Simulation summary

Ca3ZrSe4 in P3m1
functional: r2SCAN+rVV10
cell volume: 191.0 Å³
number of atoms in the cell: 8

MoO3 in P31m
functional: r2SCAN+rVV10
unit-cell volume (12 atoms): 182.5 Å³
volume per atom: 15.21 Å³

YCo2Si2 in I4/mmm
functional: r2SCAN+rVV10
cell volume V: 143.3 Å³
number of formula units Z: 2

CaAu2Al in P63/mmc
functional: r²SCAN
volume of the conventional unit cell (Z = 2): 166.5 Å³